First-principles data

r2SCAN meta-GGA gives a (111)-oriented inverse Heusler Fe₂CoGe surface (half a plane of Fe termination above Ge and, on the other side, half a plane of Fe termination above Fe and Co) an averaged surface energy E_surf of 2.04 J m⁻² and a mean direction-averaged surface stress (tensile positive) of 2.0 N/m. r2SCAN meta-GGA predicts that a (10-11)-oriented B₆C surface [R-3m] (4 B termination above 2 B and, on the other side, 2 B termination above 2 B and C) has an averaged surface energy E_surf of 3.44 J m⁻² and a mean direction-averaged surface stress (tensile positive) of -0.3 N/m. r2SCAN+rVV10 predicts that the (101) surface of Ag2CdSnSe2S2 [Fmm2] (ending in S over CdSn and, on the other side, ending in Se2S over 2 Ag) has an averaged surface energy E_surf of 0.56 J m⁻² and a mean direction-averaged surface stress (tensile positive) of 0.2 N/m. r2SCAN meta-GGA predicts that the (001) surface of GdPd2Ge2 [I4/mmm] (ending in Gd over Ge and, on the other side, ending in Ge over 2 Pd) has an averaged surface energy E_surf of 1.35 J m⁻² and a mean direction-averaged surface stress (tensile positive) of 0.4 N/m.